{"formula": "Ni3 O9 Sr4", "sg": "#150", "xc": "r2SCAN+U", "gap slope with pressure [meV/GPa]": -5.0, "calculated gap slope with log volume [eV]": 0.61, "calculated least direct gap slope with log volume [eV]": 0.65, "log moment slope with log volume": 0.10, "hydrostatic bulk modulus [GPa]": 123}
{"formula": "SrAgCuSe2", "sg": "C2/m", "xc": "DFT (r2SCAN)", "gap slope with pressure [meV/GPa]": 41.9, "calculated gap slope with log volume [eV]": -1.91, "calculated least direct gap slope with log volume [eV]": -1.91, "hydrostatic bulk modulus [GPa]": 45.5}
{"formula": "weberite-type Sm3TaO7", "sg": "#20", "xc": "DFT (r2SCAN)", "remark": "4f levels left out", "gap slope with pressure [meV/GPa]": 1.5, "calculated gap slope with log volume [eV]": -0.21, "calculated least direct gap slope with log volume [eV]": -2.54, "hydrostatic bulk modulus [GPa]": 138}
{"formula": "C16H12MnN2O4", "sg": "#2", "xc": "r2SCAN+rVV10", "gap slope with pressure [meV/GPa]": -152, "calculated gap slope with log volume [eV]": 3.06, "calculated least direct gap slope with log volume [eV]": 3.02, "log moment slope with log volume": -0.02, "hydrostatic bulk modulus [GPa]": 20.1}
{"formula": "ordered Ag2Se0.5S0.5", "sg": "#109", "xc": "r2SCAN+rVV10", "gap slope with pressure [meV/GPa]": -170, "calculated gap slope with log volume [eV]": 4.16, "calculated least direct gap slope with log volume [eV]": 4.16, "hydrostatic bulk modulus [GPa]": 24.4}
{"formula": "Ag1 O1 Rb1", "sg": "#139", "xc": "DFT (r2SCAN)", "gap slope with pressure [meV/GPa]": 46.7, "calculated gap slope with log volume [eV]": -1.36, "calculated least direct gap slope with log volume [eV]": -1.43, "hydrostatic bulk modulus [GPa]": 29.1}
{"formula": "Ag2BiScS4", "sg": "P2/m", "xc": "DFT (r2SCAN)", "gap slope with pressure [meV/GPa]": -75.6, "calculated gap slope with log volume [eV]": 5.06, "calculated least direct gap slope with log volume [eV]": 5.22, "hydrostatic bulk modulus [GPa]": 67.0}
{"formula": "Ba3 Cu1 O9 Ru2", "sg": "#12", "xc": "DFT (r2SCAN)", "gap slope with pressure [meV/GPa]": 14.5, "calculated gap slope with log volume [eV]": -2.01, "calculated least direct gap slope with log volume [eV]": -1.36, "log moment slope with log volume": 0.25, "hydrostatic bulk modulus [GPa]": 138}
{"formula": "DyCrO3", "sg": "Pnma", "xc": "r2SCAN+U", "remark": "4f levels left out; 4f moments left out", "gap slope with pressure [meV/GPa]": 3.3, "calculated gap slope with log volume [eV]": -0.69, "log moment slope with log volume": 0.26, "hydrostatic bulk modulus [GPa]": 211}
{"formula": "Ge1 S3 Sr1", "sg": "#12", "xc": "r2SCAN+rVV10", "gap slope with pressure [meV/GPa]": -34.8, "calculated gap slope with log volume [eV]": 1.37, "calculated least direct gap slope with log volume [eV]": 2.54, "hydrostatic bulk modulus [GPa]": 39.3}
{"formula": "CaLaPTe", "sg": "R3m", "xc": "r2SCAN+rVV10", "gap slope with pressure [meV/GPa]": -44.6, "calculated gap slope with log volume [eV]": 2.47, "calculated least direct gap slope with log volume [eV]": 2.05, "hydrostatic bulk modulus [GPa]": 55.4}
{"formula": "Cs3 Sb1 Se3", "sg": "#198", "xc": "r2SCAN+rVV10", "gap slope with pressure [meV/GPa]": 4.8, "calculated gap slope with log volume [eV]": -0.06, "calculated least direct gap slope with log volume [eV]": -0.07, "hydrostatic bulk modulus [GPa]": 12.7}
{"formula": "Cs1 F7 Mo1", "sg": "#205", "xc": "DFT (r2SCAN)", "gap slope with pressure [meV/GPa]": -2.2, "calculated gap slope with log volume [eV]": 0.03, "calculated least direct gap slope with log volume [eV]": -0.15, "hydrostatic bulk modulus [GPa]": 16.0}
{"formula": "Cu1 Fe2 S4", "sg": "#160", "xc": "DFT (r2SCAN)", "gap slope with pressure [meV/GPa]": 3.9, "calculated gap slope with log volume [eV]": -0.42, "calculated least direct gap slope with log volume [eV]": -0.08, "log moment slope with log volume": 1.16, "hydrostatic bulk modulus [GPa]": 107}
{"formula": "F15 Fe1 Zr3", "sg": "#167", "xc": "r2SCAN+U", "gap slope with pressure [meV/GPa]": 4.7, "calculated gap slope with log volume [eV]": -0.47, "log moment slope with log volume": 0.00, "hydrostatic bulk modulus [GPa]": 102}
{"formula": "chlorapatite (Ca5(PO4)3Cl)", "sg": "#176", "xc": "DFT (r2SCAN)", "gap slope with pressure [meV/GPa]": 51.7, "calculated gap slope with log volume [eV]": -3.84, "calculated least direct gap slope with log volume [eV]": -3.79, "hydrostatic bulk modulus [GPa]": 74.3, "lab value": "Ca5(PO4)3Cl (chlorapatite): bulk modulus 93 GPa"}
{"formula": "Al6 Mo1 O16 Sr4", "sg": "#119", "xc": "DFT (r2SCAN)", "gap slope with pressure [meV/GPa]": -5.1, "calculated gap slope with log volume [eV]": 0.48, "calculated least direct gap slope with log volume [eV]": 0.48, "hydrostatic bulk modulus [GPa]": 93.7}
{"formula": "Na2AlSi3O8(OH)", "sg": "P-1", "xc": "DFT (r2SCAN)", "gap slope with pressure [meV/GPa]": 72.4, "calculated gap slope with log volume [eV]": -3.87, "calculated least direct gap slope with log volume [eV]": -3.98, "hydrostatic bulk modulus [GPa]": 53.4}
{"formula": "Bi1 La2 S6 Tl3", "sg": "#12", "xc": "r2SCAN+rVV10", "gap slope with pressure [meV/GPa]": -52.8, "calculated gap slope with log volume [eV]": 2.47, "hydrostatic bulk modulus [GPa]": 46.8}
{"formula": "Ba2 Mn2 S5", "sg": "#12", "xc": "DFT (r2SCAN)", "gap slope with pressure [meV/GPa]": 23.7, "calculated gap slope with log volume [eV]": -1.12, "calculated least direct gap slope with log volume [eV]": -1.71, "log moment slope with log volume": 0.32, "hydrostatic bulk modulus [GPa]": 47.4}
{"formula": "Al3 B4 Ca1 O12", "sg": "#155", "xc": "DFT (r2SCAN)", "gap slope with pressure [meV/GPa]": -3.6, "calculated gap slope with log volume [eV]": 0.62, "calculated least direct gap slope with log volume [eV]": 0.32, "log moment slope with log volume": 0.16, "hydrostatic bulk modulus [GPa]": 174}
{"formula": "Sr2BiMnS5", "sg": "Cmc21", "xc": "DFT (r2SCAN)", "gap slope with pressure [meV/GPa]": -19.4, "calculated gap slope with log volume [eV]": 0.90, "calculated least direct gap slope with log volume [eV]": 0.88, "log moment slope with log volume": 0.13, "hydrostatic bulk modulus [GPa]": 46.2}
{"formula": "MgZn3O4", "sg": "Pmn21", "xc": "DFT (r2SCAN)", "gap slope with pressure [meV/GPa]": 16.7, "calculated gap slope with log volume [eV]": -2.38, "calculated least direct gap slope with log volume [eV]": -2.38, "hydrostatic bulk modulus [GPa]": 143}
{"formula": "As1 F1 In1 Na1 O4", "sg": "#15", "xc": "DFT (r2SCAN)", "gap slope with pressure [meV/GPa]": 63.7, "calculated gap slope with log volume [eV]": -4.34, "calculated least direct gap slope with log volume [eV]": -4.34, "hydrostatic bulk modulus [GPa]": 68.1}